Simulation summary

W$_{7}$Cr in R$\bar{3}$m was studied in r2SCAN, where its plasma frequency ω$_{p}$ equals 6.24 eV, its root-mean-square Fermi velocity equals 7.32 ×10⁵ m/s, its interconnect figure of merit ρλ equals 10.3 ×10⁻¹⁶ Ω m², its minimum plasma frequency equals 6.22 eV, its ω$_{p}$,max equals 6.28 eV and its best-axis ρλ equals 10.1 ×10⁻¹⁶ Ω m².